Simulation summary

At the DFT (r2SCAN) level, La2Pt4GeAs3 (space group P-4m2) shows a N(E_F) with SOC of 0.38 per eV per atom.
At the DFT (r2SCAN) level, the zinc beryllium oxide ZnBeO2 (space group I-42d) (temperature: 300, grain: 20) shows a largest principal value of the r2SCAN BTE lattice thermal conductivity tensor at 300 K of 28.20 W/(m·K), a r2SCAN-BTE orientationally averaged lattice thermal conductivity at 300 K in the isotopically pure limit of 28.18 W/(m·K), a fractional four-phonon contribution to the inverse lifetime of heat-carrying phonons at 300 K from Boltzmann transport theory at the r2SCAN level of 4.2 %, a r2SCAN BTE mean free path Λ_50 at 50% thermal conductivity accumulation at 300 K of 155.4 nm, an a-axis lattice thermal conductivity at 300 K (r2SCAN, phonon BTE) of 28.20 W/(m·K) and a r2SCAN lattice thermal conductivity κ_L in the b direction at 300 K from the phonon Boltzmann equation of 28.20 W/(m·K).
At the r²SCAN with HSE06 band edges level, a Si vacancy in thortveitite (scandium pyrosilicate) (remark: further charges may be stable) shows a transition level (-2/-4) above E_v of 3.19 eV and a transition level (-2/-4) below E_c of 3.20 eV.
According to hybrid DFT (HSE06), Sn3Bi2 intermetallic (space group Immm) has a calculated energy band gap of 0.00 eV.
According to DFT (r2SCAN), the thallium iron sulfide Tl2Fe3S4 (space group Ibam) has a frequency of the uppermost LO branch as q → 0 of 430 1/cm.
At the DFT (r2SCAN) level, beta-gadolinium dihydride shows a L* of 52, an a* (CIELAB colour) of -3, a b* of -6 and a CIELAB chroma C* of 7.
According to MACE-MPA-0 (machine-learned potential), lead zirconate titanate 50/50 (space group Cm) ((010) in-plane biaxial strain of -1.5%) has a wavenumber of the lowest-lying optical phonon at the Brillouin zone centre (negative if imaginary) of 11.77 1/cm.
At the DFT (r2SCAN) level, NiPt intermetallic (space group P1) shows an elastic stiffness C44 of 91.1 GPa, an elastic stiffness C55 of 82.8 GPa, an elastic stiffness C66 of 81.3 GPa, an elastic stiffness C14 of 8.9 GPa, an elastic stiffness C15 of 21.5 GPa and an elastic stiffness C16 of -5.6 GPa.
According to hybrid DFT (HSE06), SiB10P10 (space group I41md) has a HSE06 bulk modulus of 169 GPa, a modulus of rigidity from HSE06 of 166 GPa and an E (HSE06) of 374 GPa.
At the r²SCAN+rVV10 level, the (011) surface of C8H6Br2Cl2CuN4 (space group P21/c) (ending in Cl over N, half a plane of C2H2, C, Cl and C) shows an E_surf of 0.16 J m⁻².
At the DFT (r2SCAN) level, the (100) surface of Tl2RaGeTe4 (space group P21/c) shows a surface ionization potential of 5.03 eV.
According to DFT-PBEsol, Ga4AlN4P (space group R3m) has a calculated energy band gap of 0.00 eV.
According to EAM (force field), W4Pt5Cu intermetallic (space group P4/mmm) has a modulus of rigidity (Hill average) of 31.92 GPa, a VRH Young's modulus of 90.29 GPa, a c11 of 265.3 GPa, a c12 of 98.91 GPa, a c13 of 159.2 GPa and a c33 of 217.9 GPa.
According to DFT (r2SCAN), the tungsten molybdenum oxide WMoO6 (space group P21/c) has an elastic stiffness C11 of 133 GPa, an elastic stiffness C12 of 5.9 GPa, an elastic stiffness C13 of -67.7 GPa, an elastic stiffness C22 of 139 GPa, an elastic stiffness C23 of 31.1 GPa and an elastic stiffness C33 of 239 GPa.
At the DFT (r2SCAN) level, ZrNb2Sn intermetallic (space group Cmcm) shows a Zr 4d electron count per atom (filled states) of 3.1, a DOS-weighted average of E − E_F over occupied Zr 4d states of -1.68 eV, a Nb 4d electron count per atom (filled states) of 4.2, a DOS-weighted average of E − E_F over occupied Nb 4d states of -1.81 eV, a Sn 5s electron count per atom (filled states) of 1.3 and a DOS-weighted average of E − E_F over occupied Sn 5s states of -8.09 eV.
At the DFT (r2SCAN) level, Lu2CdS4 (space group Fd-3m) (at 600 K) shows a cutoff frequency for 50% of the phonon heat transport in 100 nm grains of 41 1/cm and a cutoff frequency for 90% of the phonon heat transport in 100 nm grains of 108 1/cm.